Calculated properties

Hf₂ZrVN₄ [Pmm2] by TM -> volume of the conventional unit cell 87.68 Å³, number of formula units Z 1
TiSnO4 [P-421m] by r2SCAN -> volume of the unit cell 270.0 Å³, number of atoms in the cell 24
Mg₃VO₄ [Cmmm] by r2SCAN -> cell volume (Z = 2) 151.4 Å³
cubic CeO₂ by r2SCAN -> unit-cell volume (Z = 4) 160.8 Å³